Simulation summary

According to r2SCAN meta-GGA, the 155Gd Mössbauer spectrum of orthorhombic GdMnGe (space group Pnma) has a δ(Gd) relative to the SmPd3 source of 0.44 mm/s.